First-principles data

At the DFT-r2SCAN level, Y2Zr3Zn2 (space group #160) shows a reflectance (450 nm) of 56 %, a reflectance (550 nm) of 59 %, a reflectance (633 nm) of 58 % and a reflectance (650 nm) of 58 %. According to DFT-r2SCAN, Ag3ZnAl2 (space group Pmmn) has a reflectance (450 nm) of 68 %, a reflectance (550 nm) of 69 %, a reflectance (633 nm) of 68 % and a reflectance (650 nm) of 67 %. According to DFT-r2SCAN, MnNiPtAl (space group F-43m) has a reflectance (450 nm) of 44 %, a reflectance (550 nm) of 42 %, a reflectance (633 nm) of 46 % and a reflectance (650 nm) of 47 %. At the DFT-r2SCAN level, Sc2Cu4As5 (space group #139) shows a reflectance (450 nm) of 46 %, a reflectance (550 nm) of 47 %, a reflectance (633 nm) of 55 % and a reflectance (650 nm) of 56 %. According to r2SCAN+rVV10, La4Zn3Sb8 (space group #121) has a reflectance (450 nm) of 47 %, a reflectance (550 nm) of 46 %, a reflectance (633 nm) of 41 % and a reflectance (650 nm) of 41 %. At the DFT-r2SCAN level, Y2Cu3ZnGa4 (space group #115) shows a reflectance (450 nm) of 47 %, a reflectance (550 nm) of 47 %, a reflectance (633 nm) of 54 % and a reflectance (650 nm) of 59 %. According to DFT-r2SCAN, KIrPtGe2 (space group #119) has a reflectance (450 nm) of 50 %, a reflectance (550 nm) of 43 %, a reflectance (633 nm) of 44 % and a reflectance (650 nm) of 44 %. According to DFT-r2SCAN, Zr8Mn (space group #139) has a reflectance (450 nm) of 54 %, a reflectance (550 nm) of 55 %, a reflectance (633 nm) of 59 % and a reflectance (650 nm) of 60 %. According to DFT-r2SCAN, MnRhSb (space group #216) has a reflectance (450 nm) of 45 %, a reflectance (550 nm) of 37 %, a reflectance (633 nm) of 38 % and a reflectance (650 nm) of 38 %. At the DFT-r2SCAN level, EuSn (space group #63) shows a reflectance (450 nm) of 44 %, a reflectance (550 nm) of 40 %, a reflectance (633 nm) of 39 % and a reflectance (650 nm) of 39 %. According to DFT-r2SCAN, Ti2Ga3Al4 (space group #12) has a reflectance (450 nm) of 58 %, a reflectance (550 nm) of 59 %, a reflectance (633 nm) of 60 % and a reflectance (650 nm) of 59 %. At the DFT-r2SCAN level, CaCu2Ge2 (space group #139) shows a reflectance (450 nm) of 41 %, a reflectance (550 nm) of 36 %, a reflectance (633 nm) of 36 % and a reflectance (650 nm) of 36 %. According to DFT-r2SCAN, Ca3Au2In3 (space group #189) has a reflectance (450 nm) of 57 %, a reflectance (550 nm) of 62 %, a reflectance (633 nm) of 69 % and a reflectance (650 nm) of 70 %. According to DFT-r2SCAN, MnPd3 (space group #225) has a reflectance (450 nm) of 59 %, a reflectance (550 nm) of 60 %, a reflectance (633 nm) of 61 % and a reflectance (650 nm) of 61 %. According to DFT-r2SCAN, Sr2ScPd7P3 (space group #119) has a reflectance (450 nm) of 42 %, a reflectance (550 nm) of 53 %, a reflectance (633 nm) of 54 % and a reflectance (650 nm) of 54 %. At the DFT-r2SCAN level, LaPdPtSi (space group #129) shows a reflectance (450 nm) of 41 %, a reflectance (550 nm) of 45 %, a reflectance (633 nm) of 44 % and a reflectance (650 nm) of 43 %. According to r2SCAN+rVV10, CaAgBi2 (space group #129) has a reflectance (450 nm) of 41 %, a reflectance (550 nm) of 36 %, a reflectance (633 nm) of 65 % and a reflectance (650 nm) of 68 %. According to DFT-r2SCAN, Mg2NiZn2 (space group Ibam) has a reflectance (450 nm) of 66 %, a reflectance (550 nm) of 70 %, a reflectance (633 nm) of 73 % and a reflectance (650 nm) of 73 %. At the r2SCAN+rVV10 level, BiRhS2 (space group P3m1) shows a reflectance (450 nm) of 46 %, a reflectance (550 nm) of 49 %, a reflectance (633 nm) of 48 % and a reflectance (650 nm) of 49 %. At the DFT-r2SCAN level, BaPt3GeSb (space group Cmcm) shows a reflectance (450 nm) of 48 %, a reflectance (550 nm) of 46 %, a reflectance (633 nm) of 50 % and a reflectance (650 nm) of 50 %. According to DFT-r2SCAN, VRh6Zn (space group #123) has a reflectance (450 nm) of 75 %, a reflectance (550 nm) of 76 %, a reflectance (633 nm) of 75 % and a reflectance (650 nm) of 74 %. According to DFT-r2SCAN, SrCu2In (space group #166) has a reflectance (450 nm) of 49 %, a reflectance (550 nm) of 53 %, a reflectance (633 nm) of 66 % and a reflectance (650 nm) of 68 %. At the DFT-r2SCAN level, CaMg5Ag2 (space group #71) shows a reflectance (450 nm) of 77 %, a reflectance (550 nm) of 78 %, a reflectance (633 nm) of 81 % and a reflectance (650 nm) of 80 %. At the DFT-r2SCAN level, Pd5AgS (space group #123) shows a reflectance (450 nm) of 54 %, a reflectance (550 nm) of 55 %, a reflectance (633 nm) of 57 % and a reflectance (650 nm) of 58 %. At the DFT-r2SCAN level, Pt6Bi2As (space group #12) shows a reflectance (450 nm) of 56 %, a reflectance (550 nm) of 58 %, a reflectance (633 nm) of 56 % and a reflectance (650 nm) of 57 %. According to DFT-r2SCAN, CaY2Ag3 (space group #164) has a reflectance (450 nm) of 38 %, a reflectance (550 nm) of 42 %, a reflectance (633 nm) of 48 % and a reflectance (650 nm) of 56 %. According to DFT-r2SCAN, Mg8NiAg2 (space group C2/m) has a reflectance (450 nm) of 76 %, a reflectance (550 nm) of 78 %, a reflectance (633 nm) of 76 % and a reflectance (650 nm) of 75 %. At the DFT-r2SCAN level, Sr2Pt4GaSb3 (space group P-4m2) shows a reflectance (450 nm) of 41 %, a reflectance (550 nm) of 52 %, a reflectance (633 nm) of 54 % and a reflectance (650 nm) of 56 %. At the DFT-r2SCAN level, ordered Mg1.5Zn0.5In (space group #123) shows a reflectance (450 nm) of 83 %, a reflectance (550 nm) of 84 %, a reflectance (633 nm) of 78 % and a reflectance (650 nm) of 76 %. According to DFT-r2SCAN, Mn2Ni9Al (space group #123) has a reflectance (450 nm) of 59 %, a reflectance (550 nm) of 63 %, a reflectance (633 nm) of 61 % and a reflectance (650 nm) of 60 %. At the DFT-r2SCAN level, Au5ZnSn (space group #123) shows a reflectance (450 nm) of 68 %, a reflectance (550 nm) of 78 %, a reflectance (633 nm) of 80 % and a reflectance (650 nm) of 80 %. According to DFT-r2SCAN, Ca3Au4Zn4 (space group Immm) has a reflectance (450 nm) of 64 %, a reflectance (550 nm) of 67 %, a reflectance (633 nm) of 73 % and a reflectance (650 nm) of 73 %.